{"compound": "TiRu7O16", "space_group": "Immm, No. 71", "method": "r²SCAN", "average volume per atom [Å^3/atom]": 11}
{"compound": "Hf2TlC", "space_group": "P63/mmc", "system": "holes", "method": "HSE06 with spin–orbit coupling", "thermopower at 900 K for a doping level of 1e+21 cm⁻³ [μV/K]": 12}